First-principles data

With r2SCAN+U, we obtain for cubic Ti₄F₉ in Pm3̄m a unit cell volume of 140.1 Å³ and a number of atoms in the cell of 13.

Calculations on orthorhombic Ba₃UTe₇ in Imm2 with r2SCAN+rVV10 yield a volume of the conventional unit cell of 827.4 Å³ and a number of formula units Z of 2.

Calculations on AgTlSnCl3F3 in P1 with DFT (r2SCAN) yield a unit-cell volume (9 atoms) of 217.5 Å³ and a volume per atom of 24.17 Å³.

Calculations on WP4 in C2/c with DFT-PBEsol yield a unit cell volume of 319.8 Å³ and a number of atoms in the cell of 20.